Q: What does r²SCAN give for orthorhombic AgGeLa4O in #63?
A: The average partial charge on lanthanum by Bader partitioning is 1.32 e, the average partial charge on silver by Bader partitioning is -1.83 e, the average partial charge on germanium by Bader partitioning is -2.01 e and the average partial charge on oxygen by Bader partitioning is -1.45 e.

Q: What does r²SCAN give for tetragonal CaK2O12P4 in #82?
A: The average partial charge on potassium by Bader partitioning is 0.89 e, the average partial charge on calcium by Bader partitioning is 1.70 e, the average partial charge on phosphorus by Bader partitioning is 3.85 e and the average partial charge on oxygen by Bader partitioning is -1.57 e.

Q: What does r²SCAN give for monoclinic Ca2N4PaY in #10?
A: The average partial charge on calcium by Bader partitioning is 1.46 e, the average partial charge on yttrium by Bader partitioning is 1.99 e, the average partial charge on protactinium by Bader partitioning is 2.46 e and the average partial charge on nitrogen by Bader partitioning is -1.84 e.

Task: estimate the r²SCAN result for monoclinic BiCa2O6Sc in #14.
Answer: average partial charge on calcium by Bader partitioning 1.60 e, average partial charge on bismuth by Bader partitioning 2.60 e, average partial charge on scandium by Bader partitioning 2.11 e and average partial charge on oxygen by Bader partitioning -1.32 e

Q: What does r²SCAN give for rhombohedral Ca2O6SrTe in #148?
A: The average partial charge on strontium by Bader partitioning is 1.61 e, the average partial charge on calcium by Bader partitioning is 1.61 e, the average partial charge on tellurium by Bader partitioning is 3.43 e and the average partial charge on oxygen by Bader partitioning is -1.38 e.

Task: estimate the r²SCAN result for orthorhombic Be3Cs2Se4 in #72.
Answer: average partial charge on cesium by Bader partitioning 0.79 e, average partial charge on beryllium by Bader partitioning 1.64 e and average partial charge on selenium by Bader partitioning -1.62 e

Task: estimate the r2SCAN+U result for monoclinic O5PSrV in #15.
Answer: average partial charge on strontium by Bader partitioning 1.67 e, average partial charge on vanadium by Bader partitioning 1.96 e, average partial charge on phosphorus by Bader partitioning 3.86 e and average partial charge on oxygen by Bader partitioning -1.50 e

Q: What does r2SCAN+rVV10 give for monoclinic S6Sb3Te in #11?
A: The average partial charge on antimony by Bader partitioning is 1.27 e, the average partial charge on tellurium by Bader partitioning is 0.94 e and the average partial charge on sulfur by Bader partitioning is -0.79 e.

Q: What does r²SCAN give for SrIn5Ga2 in Immm?
A: The average partial charge on strontium by Bader partitioning is 1.40 e, the average partial charge on indium by Bader partitioning is -0.09 e and the average partial charge on gallium by Bader partitioning is -0.49 e.

Q: What does r²SCAN give for orthorhombic GaIrV2 in #71?
A: The average partial charge on vanadium by Bader partitioning is 0.73 e, the average partial charge on iridium by Bader partitioning is -1.58 e and the average partial charge on gallium by Bader partitioning is 0.12 e.

Task: estimate the r2SCAN+rVV10 result for orthorhombic CaCuSb2Sr in #36.
Answer: average partial charge on strontium by Bader partitioning 1.41 e, average partial charge on calcium by Bader partitioning 1.35 e, average partial charge on copper by Bader partitioning -0.14 e and average partial charge on antimony by Bader partitioning -1.31 e

Task: estimate the r2SCAN+rVV10 result for LiSc3I8 in R-3m.
Answer: average partial charge on lithium by Bader partitioning 0.90 e, average partial charge on scandium by Bader partitioning 1.62 e and average partial charge on iodine by Bader partitioning -0.72 e